Calculated properties

Calculations on Br2 F1 Ga1 [Pnna, No. 52] with r²SCAN+rVV10 yield a Br quadrupolar coupling magnitude of 364 MHz, a highest Br NQR frequency of 182 MHz, a F-site Vzz of 13.8 ×10²¹ V/m² and a quadrupole asymmetry parameter for fluorine of 0.34.
Calculations on Ir1 Na2 O4 Sr1 [I-4m2, No. 119] with r2SCAN yield an O quadrupolar coupling magnitude of 3.71 MHz and a highest O NQR frequency of 1.11 MHz.
With r2SCAN, we obtain for ScCu2Si [Cmcm] a Cu quadrupolar coupling magnitude of 11.3 MHz, a highest Cu NQR frequency of 6.53 MHz, a Si-site Vzz of 2.64 ×10²¹ V/m² and a quadrupole asymmetry parameter for silicon of 0.41.
Calculations on Mo1 Ni1 Ti2 [P4/mmm, No. 123] with r2SCAN yield a Mo quadrupolar coupling magnitude of 3.21 MHz, a highest Mo NQR frequency of 0.964 MHz, a Ni-site Vzz of -3.11 ×10²¹ V/m², a quadrupole asymmetry parameter for nickel of 0.00, a Ni quadrupolar coupling magnitude of 12.2 MHz and a highest Ni NQR frequency of 6.08 MHz.
Calculations on Al5 Sc2 Zr1 [I4/mmm, No. 139] with r2SCAN yield a Zr quadrupolar coupling magnitude of 13.4 MHz and a highest Zr NQR frequency of 4.03 MHz.
Calculations on α-Hg3S2Cl2 [I213, No. 199] with r²SCAN+rVV10 yield a Cl quadrupolar coupling magnitude of 9.38 MHz and a highest Cl NQR frequency of 4.69 MHz.
Calculations on Rb3NaMn2O8 [P-3m1] with r²SCAN+U yield a Mn quadrupolar coupling magnitude of 76.7 MHz and a highest Mn NQR frequency of 23.0 MHz.
Calculations on C6H6N9Na3O3 [P-62c, No. 190] with r²SCAN+rVV10 yield an O quadrupolar coupling magnitude of 8.56 MHz and a highest O NQR frequency of 2.33 MHz.
Calculations on Tl-1212 TlSr2CaCu2O7 with r2SCAN yield a Cu quadrupolar coupling magnitude of 49.6 MHz and a highest Cu NQR frequency of 24.8 MHz.
Calculations on C3H8NNaO6S [P21/c, No. 14] with r²SCAN+rVV10 yield a N quadrupolar coupling magnitude of 1.45 MHz, a highest N NQR frequency of 1.26 MHz, a S-site Vzz of -1.74 ×10²¹ V/m², a quadrupole asymmetry parameter for sulfur of 0.26, a S quadrupolar coupling magnitude of 2.93 MHz and a highest S NQR frequency of 1.48 MHz.
With r2SCAN, we obtain for C1 Mo1 Ta1 [P3m1, No. 156] a Mo quadrupolar coupling magnitude of 3.66 MHz, a highest Mo NQR frequency of 1.10 MHz, a C-site Vzz of -0.16 ×10²¹ V/m² and a quadrupole asymmetry parameter for carbon of 0.00.
With r2SCAN, we obtain for Al4 Ir3 La2 Pd1 [P-4m2, No. 115] a Pd quadrupolar coupling magnitude of 164 MHz and a highest Pd NQR frequency of 49.2 MHz.
Calculations on Al1 Mg1 Na1 O12 S3 [R3c, No. 161] with r2SCAN yield a Mg quadrupolar coupling magnitude of 1.62 MHz, a highest Mg NQR frequency of 0.487 MHz, an Al-site Vzz of -0.169 ×10²¹ V/m², a quadrupole asymmetry parameter for aluminum of 0.00, an Al quadrupolar coupling magnitude of 0.598 MHz and a highest Al NQR frequency of 0.179 MHz.
Calculations on Mg14NiMnO16 [Pmmm] with r²SCAN+U yield a Mn quadrupolar coupling magnitude of 16.4 MHz and a highest Mn NQR frequency of 4.74 MHz.
With r2SCAN, we obtain for Bi1 Hf2 P1 [P63/mmc, No. 194] a Bi quadrupolar coupling magnitude of 117 MHz, a highest Bi NQR frequency of 19.5 MHz and a P-site Vzz of -0.02 ×10²¹ V/m².
With r2SCAN, we obtain for Al2 Au4 Ca1 Zn1 [R-3m, No. 166] a Zn quadrupolar coupling magnitude of 6.61 MHz, a highest Zn NQR frequency of 1.98 MHz, an Al-site Vzz of 1.58 ×10²¹ V/m², a quadrupole asymmetry parameter for aluminum of 0.00, an Al quadrupolar coupling magnitude of 5.62 MHz and a highest Al NQR frequency of 1.68 MHz.